Computed values

Compound; Symmetry; Method; Result
NbCI; Pmmn, No. 59; r²SCAN+rVV10; unit cell volume (6 atoms) 137.8 Å³
La2GaIrO6; P21/c, No. 14; r2SCAN meta-GGA; "unit cell volume 246.0 Å³; number of formula units Z 2; volume per atom 12.30 Å³"